compound	space group	case	method	remark	result
monoclinic TiSe$_3$	P2$_1$/m, #11	hole carriers	r2SCAN + spin-orbit coupling	The undoped crystal's own electrons and holes change the coefficient by 10 μV/K or more up to 10¹⁹ per cm³ at 300 K, up to 10²⁰ at 600 K and up to 10²⁰ at 900 K, and the second set's often at heavier doping and lower temperature too. Those values, of which some even have their sign reversed, hang on the gap, and on giving electrons and holes the same relaxation time. r2SCAN usually makes a gap too narrow. HSE06 gives these bands a gap of 0.46 eV	(PF/τ)_max (300 K) 6.8 ×10¹⁰ W/(m K² s); (PF/τ)_max (600 K) 20 ×10¹⁰ W/(m K² s); (PF/τ)_max (900 K) 30 ×10¹⁰ W/(m K² s)
tetragonal CuCaSF	P4/nmm, #129	hole carriers	HSE06 + spin-orbit coupling	-	(PF/τ)_max (300 K) 21 ×10¹⁰ W/(m K² s); (PF/τ)_max (600 K) 37 ×10¹⁰ W/(m K² s); (PF/τ)_max (900 K) 49 ×10¹⁰ W/(m K² s)
orthorhombic HgAg$_2$SiS$_4$	Pmn2$_1$, #31	hole carriers	r2SCAN + spin-orbit coupling	The undoped crystal's own electrons and holes change the coefficient by 10 μV/K or more up to 10¹⁸ per cm³ at 900 K, and the second set's often at heavier doping and lower temperature too. Those values hang on the gap, and on giving electrons and holes the same relaxation time. r2SCAN usually makes a gap too narrow. HSE06 gives these bands a gap of 1.65 eV	peak thermoelectric power factor per relaxation time at 300 K for a thermopower magnitude of 100 μV/K or more 4.8 ×10¹⁰ W/(m K² s)
Ag2SnTeSe2	Cmc21	holes	HSE06 + spin-orbit coupling	-	(PF/τ)_max (300 K) 5.0 ×10¹⁰ W/(m K² s); (PF/τ)_max (600 K) 15 ×10¹⁰ W/(m K² s); (PF/τ)_max (900 K) 28 ×10¹⁰ W/(m K² s)
monoclinic V$_3$RhO$_9$	C2/c, #15	n-type carriers	HSE06 + spin-orbit coupling	-	(PF/τ)_max (300 K) 7.9 ×10¹⁰ W/(m K² s); (PF/τ)_max (600 K) 18 ×10¹⁰ W/(m K² s); (PF/τ)_max (900 K) 24 ×10¹⁰ W/(m K² s)
A-type Pr$_2$O$_3$	-	n-type carriers	HSE	-	(PF/τ)_max (300 K) 7.4 ×10¹⁰ W/(m K² s); (PF/τ)_max (600 K) 28 ×10¹⁰ W/(m K² s); (PF/τ)_max (900 K) 51 ×10¹⁰ W/(m K² s)
double perovskite DyBa$_2$SbO$_6$	-	n-type carriers	r2SCAN + spin-orbit coupling	-	(PF/τ)_max (300 K) 7.1 ×10¹⁰ W/(m K² s); (PF/τ)_max (600 K) 24 ×10¹⁰ W/(m K² s); (PF/τ)_max (900 K) 45 ×10¹⁰ W/(m K² s)
rhombohedral Rb$_6$OBr$_4$	R$\bar{3}$c, #167	n-type carriers	r2SCAN + spin-orbit coupling	-	(PF/τ)_max (300 K) 2.6 ×10¹⁰ W/(m K² s); (PF/τ)_max (600 K) 7.1 ×10¹⁰ W/(m K² s); (PF/τ)_max (900 K) 13 ×10¹⁰ W/(m K² s)
monoclinic Al$_2$GaN$_3$	Cc, #9	hole carriers	HSE06 + spin-orbit coupling	-	(PF/τ)_max (300 K) 36 ×10¹⁰ W/(m K² s); (PF/τ)_max (600 K) 79 ×10¹⁰ W/(m K² s); (PF/τ)_max (900 K) 110 ×10¹⁰ W/(m K² s)
tetragonal AlSr$_2$BaO$_4$F	I4/mcm, #140	hole carriers	r2SCAN + spin-orbit coupling	-	(PF/τ)_max (300 K) 16 ×10¹⁰ W/(m K² s); (PF/τ)_max (600 K) 29 ×10¹⁰ W/(m K² s); (PF/τ)_max (900 K) 33 ×10¹⁰ W/(m K² s)
orthorhombic SbSe	Imm2, #44	n-type carriers	r2SCAN + spin-orbit coupling	The undoped crystal's own electrons and holes change the coefficient by 10 μV/K or more up to 10¹⁹ per cm³ at 300 K, up to 10²⁰ at 600 K and up to 10²⁰ at 900 K, and the second set's often at heavier doping and lower temperature too. Those values, of which some even have their sign reversed, hang on the overlap, and on giving electrons and holes the same relaxation time. r2SCAN can close a real gap. HSE06 gives these bands a gap of 0.02 eV	peak thermoelectric power factor per relaxation time at 300 K for a thermopower magnitude of 100 μV/K or more 15 ×10¹⁰ W/(m K² s)
orthorhombic CdHg$_2$Te$_2$S	Cmc2$_1$, #36	n-type carriers	r2SCAN + spin-orbit coupling	The undoped crystal's own electrons and holes change the coefficient by 10 μV/K or more up to 10¹⁸ per cm³ at 600 K and up to 10¹⁹ at 900 K, and the second set's often at heavier doping and lower temperature too. Those values hang on the gap, and on giving electrons and holes the same relaxation time. r2SCAN usually makes a gap too narrow. HSE06 gives these bands a gap of 0.47 eV	peak thermoelectric power factor per relaxation time at 300 K for a thermopower magnitude of 100 μV/K or more 0.49 ×10¹⁰ W/(m K² s); peak thermoelectric power factor per relaxation time at 600 K for a thermopower magnitude of 100 μV/K or more 1.7 ×10¹⁰ W/(m K² s); peak thermoelectric power factor per relaxation time at 900 K for a thermopower magnitude of 100 μV/K or more 3.5 ×10¹⁰ W/(m K² s)
laitakarite (Bi$_4$Se$_3$)	-	n-type carriers	r2SCAN + spin-orbit coupling	The undoped crystal's own electrons and holes change the coefficient by 10 μV/K or more up to 10²⁰ per cm³ at 300 K, up to 10²¹ at 600 K and up to 10²¹ at 900 K, and the second set's often at heavier doping and lower temperature too. Those values hang on the overlap, and on giving electrons and holes the same relaxation time. r2SCAN can close a real gap. HSE06 gives these bands no gap	(PF/τ)_max (300 K) 10 ×10¹⁰ W/(m K² s); (PF/τ)_max (600 K) 29 ×10¹⁰ W/(m K² s); (PF/τ)_max (900 K) 38 ×10¹⁰ W/(m K² s)
orthorhombic NiTaTe$_5$	Cmcm, #63	n-type carriers	r2SCAN + spin-orbit coupling	The undoped crystal's own electrons and holes change the coefficient by 10 μV/K or more up to 10²⁰ per cm³ at 300 K, up to 10²⁰ at 600 K and up to 10²¹ at 900 K, and the second set's often at heavier doping and lower temperature too. Those values hang on the overlap, and on giving electrons and holes the same relaxation time. r2SCAN can close a real gap. HSE06 gives these bands no gap	(PF/τ)_max (300 K) 0.024 ×10¹⁰ W/(m K² s); (PF/τ)_max (600 K) 0.24 ×10¹⁰ W/(m K² s); (PF/τ)_max (900 K) 0.74 ×10¹⁰ W/(m K² s)
orthorhombic ZnCaSrAs$_2$	Cmc2$_1$, #36	n-type carriers	HSE06 + spin-orbit coupling	-	peak thermoelectric power factor per relaxation time at 900 K for a thermopower magnitude of 100 μV/K or more 22 ×10¹⁰ W/(m K² s)
BaCu2P4	Fddd	electrons	r2SCAN + spin-orbit coupling	The undoped crystal's own electrons and holes change the coefficient by 10 μV/K or more up to 10²¹ per cm³ at 300 K, up to 10²¹ at 600 K and up to 10²¹ at 900 K, and the second set's often at heavier doping and lower temperature too. Those values, of which some even have their sign reversed, hang on the overlap, and on giving electrons and holes the same relaxation time. r2SCAN can close a real gap. HSE06 gives these bands no gap	(PF/τ)_max (300 K) 1.1 ×10¹⁰ W/(m K² s); (PF/τ)_max (600 K) 3.3 ×10¹⁰ W/(m K² s); (PF/τ)_max (900 K) 4.7 ×10¹⁰ W/(m K² s)
orthorhombic AlNaP$_2$S$_6$	Fdd2, #43	hole carriers	r2SCAN + spin-orbit coupling	-	(PF/τ)_max (300 K) 15 ×10¹⁰ W/(m K² s); (PF/τ)_max (600 K) 17 ×10¹⁰ W/(m K² s); (PF/τ)_max (900 K) 17 ×10¹⁰ W/(m K² s)
tetragonal Rb$_3$NbO$_8$	I$\bar{4}$2m, #121	hole carriers	HSE06 + spin-orbit coupling	The holes are so heavy that they may hop rather than move in bands, which the calculation assumes	(PF/τ)_max (300 K) 8.9 ×10¹⁰ W/(m K² s); (PF/τ)_max (600 K) 8.5 ×10¹⁰ W/(m K² s); (PF/τ)_max (900 K) 7.1 ×10¹⁰ W/(m K² s)
cubic HfMg$_2$O$_4$	Fd$\bar{3}$m, #227	hole carriers	r2SCAN + spin-orbit coupling	-	(PF/τ)_max (300 K) 34 ×10¹⁰ W/(m K² s); (PF/τ)_max (600 K) 40 ×10¹⁰ W/(m K² s); (PF/τ)_max (900 K) 38 ×10¹⁰ W/(m K² s)
monoclinic SnCdAg$_2$Te$_3$S	Cm, #8	hole carriers	r2SCAN + spin-orbit coupling	The undoped crystal's own electrons and holes change the coefficient by 10 μV/K or more up to 10¹⁸ per cm³ at 300 K, up to 10¹⁹ at 600 K and up to 10²⁰ at 900 K, and the second set's often at heavier doping and lower temperature too. Those values, of which some even have their sign reversed, hang on the gap, and on giving electrons and holes the same relaxation time. r2SCAN usually makes a gap too narrow. HSE06 gives these bands a gap of 0.57 eV	(PF/τ)_max (300 K) 12 ×10¹⁰ W/(m K² s); (PF/τ)_max (600 K) 31 ×10¹⁰ W/(m K² s); (PF/τ)_max (900 K) 48 ×10¹⁰ W/(m K² s)
monoclinic Sn$_5$TeS$_4$	C2/m, #12	hole carriers	HSE06 + spin-orbit coupling	-	(PF/τ)_max (600 K) 18 ×10¹⁰ W/(m K² s)
Sr2ZnBiP	P21/m	electrons	r2SCAN + spin-orbit coupling	The undoped crystal's own electrons and holes change the coefficient by 10 μV/K or more up to 10¹⁹ per cm³ at 600 K and up to 10¹⁹ at 900 K, and the second set's often at heavier doping and lower temperature too. Those values, of which some even have their sign reversed, hang on the gap, and on giving electrons and holes the same relaxation time. r2SCAN usually makes a gap too narrow	(PF/τ)_max (300 K) 13 ×10¹⁰ W/(m K² s); (PF/τ)_max (600 K) 30 ×10¹⁰ W/(m K² s); (PF/τ)_max (900 K) 45 ×10¹⁰ W/(m K² s)
Al$_2$MgO$_4$ spinel	Fd$\bar{3}$m, #227	hole carriers	HSE06 + spin-orbit coupling	-	(PF/τ)_max (300 K) 34 ×10¹⁰ W/(m K² s); (PF/τ)_max (600 K) 47 ×10¹⁰ W/(m K² s); (PF/τ)_max (900 K) 50 ×10¹⁰ W/(m K² s)
Li3Sc(BO3)2	P21/c	holes	r2SCAN + spin-orbit coupling	-	(PF/τ)_max (300 K) 13 ×10¹⁰ W/(m K² s); (PF/τ)_max (600 K) 21 ×10¹⁰ W/(m K² s); (PF/τ)_max (900 K) 21 ×10¹⁰ W/(m K² s)